Computed values

MgCu3Zn2 (P4/mmm); r²SCAN; formation energy -0.1 eV atom⁻¹
YCuO2 (P21/m); r²SCAN+U; shear modulus 30 GPa; E-modulus 83 GPa
SrPd2Ga5 (Immm); r²SCAN; mean Bader charge on strontium atoms 1.40 e; mean Bader charge on palladium atoms -1.00 e; mean Bader charge on gallium atoms 0.12 e
Ag2Ba2Br (R-3m, rhombohedral); r²SCAN+rVV10; D(EF) 0.70 per eV per atom
ZrPbTl2S4 (C2/c, monoclinic); r²SCAN+rVV10; incompressibility 49 GPa
Al4GeO8 (C2/m, monoclinic), substitutional F impurity at the O site, 4i, frac. coords. 0.17 0 0.22, growth conditions minimizing the defect's E_form; r²SCAN with HSE06 band edges; ΔHf (EF = E_VBM + Eg/2) 0.68 eV
Mo2W3Nb4 (P-3m1, trigonal); HSE06; frequency of the lowest Γ-point optical mode (negative values denote imaginary frequencies) 113.2 1/cm
Cr2RuRh (Pmmn); r²SCAN; formation energy 0.0 eV atom⁻¹
SrCa2O3 (P-3m1); HSE06; HSE06 lattice thermal conductivity in the a direction at room temperature from the phonon BTE 9.14 W/m-K; HSE06-BTE κl ∥ b at room temperature 9.14 W/m-K; HSE06 lattice thermal conductivity κ_lat in the c direction at room temperature from the phonon Boltzmann equation 7.78 W/m-K; MFP below which phonons contribute 50% of κ_lat at room temperature (HSE06, BTE) 29.0 nm; isotopically pure mean κL at room temperature (HSE06, BTE) 8.76 W/m-K; τ_4ph⁻¹/τ_tot⁻¹ for heat-carrying phonons at room temperature (HSE06, Boltzmann equation) 6.9 %
NpCaF6 (Fm-3m, cubic); r²SCAN; energy above the ground-state hull 72 meV/atom; crystal binding energy relative to isolated atoms 5.51 eV atom⁻¹; mass density 3.76 g/cm^3; heat of formation with spin-orbit effects included -4.049 eV atom⁻¹
AuCsI2Cl (I4/mmm, tetragonal); r²SCAN+rVV10; average volume per atom 37 Å³/atom
ScSbO4 (P21/c, monoclinic); GW (G0W0@HSE06); calculated lowest direct bandgap 4.902 eV
Pd3K4S2 (P-3m1, trigonal); r²SCAN; formation energy -0.7 eV atom⁻¹
Ga3Ir2RuZr3 (P-62m, hexagonal); r²SCAN; shear modulus 74.4 GPa; E-modulus 196 GPa; Poisson ratio 0.32; mass density 10.6 g/cm^3; B 174 GPa; universal anisotropy index (5G_V/GR + KV/KR − 6) 0.22
NaZn(CO3)(OH) (Pc, monoclinic), for T = 300 K; r²SCAN; phonon frequency at which cumulative κ_lat reaches 90% of the total 191 1/cm
PuK2O2F4 (C2/m, monoclinic); r²SCAN; effective valence band density of states (300 K) 2.3e+21 per cm³; separation of the two highest valence bands in the VBM spin channel 0.30 eV; energy distance to the opposite-spin VBM 0.93 eV
V2Ta2NiCo6 (P3m1, trigonal), -4.5% biaxial strain parallel to (0001); r²SCAN; average volume per atom 12 Å³/atom
Pb2TeS (Pmn21), temperature: 900, bands: hse06, carriers: holes, doping: 19; perturbation theory (r²SCAN); AMSET input high-frequency relative permittivity 16.8
ZnBe3Cu4 (P4/mmm, tetragonal); r²SCAN; mass density 7.00 g/cm^3; E_hull (compound itself excluded from the hull) 10 meV/atom; crystal binding energy relative to isolated atoms 3.67 eV atom⁻¹; D(EF) 0.24 per eV per atom
ordered Cs0.5K0.5SbS0.5Se1.5 (P1, triclinic); LDA; incompressibility 15 GPa
Na2In3GaBr6 (C2/m); r²SCAN+rVV10 shifted to the HSE06 gap; calculated onset energy in excess of the band gap Eg 0.15 eV; photon energy hν at the 10 per micron onset of direct absorption 3.30 eV; direct optical absorption coefficient α at λ = 589 nm 0.00 per μm; ideal solar cell efficiency for a 0.5 μm thick absorber with direct absorption only 15.7 %
Ge6SiC (P3m1, trigonal), +1.5% equibiaxial strain in (0001), other strain components zero; PBEsol; D(E) averaged from about 0.2 eV below to about 0.2 eV above EF 0.101 states/eV per atom; strain energy 5.287 meV/atom; ⟨σ∥⟩ (tension positive) 2.773 GPa
RuB2-type osmium diboride, (010) facet, Os-terminated, with B beneath; r²SCAN; E_vac − EF 4.9 eV
Ir5Rh3 (Pmm2, orthorhombic); r²SCAN; dNN(Rh–Rh) 2.69 Å; dNN(Ir–Ir) 2.70 Å; shortest Rh–Ir bond length 2.70 Å